DFT results

SrAlO3 in Pm-3m; hybrid DFT (HSE06); conventional cell volume (5 atoms) 54.56 Å³
AgInO in P4/mmm, No. 123; DFT (PBE); conventional cell volume (Z = 1) 54.29 Å³
silver indium telluride in Pmn21, No. 31; DFT (PBEsol); conventional cell volume (Z = 2) 265.7 Å³; volume per atom 33.21 Å³
Hf2TiSnC2 in P63/mmc; DFT (r2SCAN); conventional cell volume (12 atoms) 178.8 Å³
MoGeSi in P4/nmm, No. 129; DFT (r2SCAN); conventional cell volume (Z = 2) 85.26 Å³
half-Heusler BiCuMg; DFT (PBEsol); conventional cell volume 254.4 Å³; number of formula units Z 4
AlLa3O in Pm-3m, No. 221; r²SCAN+D3(BJ); conventional cell volume 126.0 Å³; number of formula units Z 1
RuFeLaBaO6 in I-4, No. 82; DFT (r2SCAN); conventional cell volume 251.5 Å³; number of atoms in the cell 20
Pt11Ge6 in Amm2, No. 38; DFT (r2SCAN); conventional cell volume (Z = 2) 546.0 Å³
Au3Ga2Ba in P-3m1, No. 164; DFT (r2SCAN); conventional cell volume (6 atoms) 134.6 Å³
PtV2Ge in P4/mmm, No. 123; DFT (r2SCAN); conventional cell volume (Z = 1) 57.28 Å³
cubic strontium hafnate in Pm-3m, No. 221; DFT (PBE); conventional cell volume (5 atoms) 70.34 Å³
Sn4Ag3 in P-3m1, No. 164; DFT (PBEsol); conventional cell volume 162.6 Å³; number of atoms in the cell 7; volume per atom 23.23 Å³
Cd5Hg3Te8 in Cm; Stillinger-Weber (force field); conventional cell volume 1084 Å³; number of formula units Z 2
KSrFe4As4 in C2/m; DFT (PBE); conventional cell volume (20 atoms) 382.9 Å³
Ag4(SO4)Te in P213; DFT (r2SCAN); conventional cell volume 668.0 Å³; number of atoms in the cell 40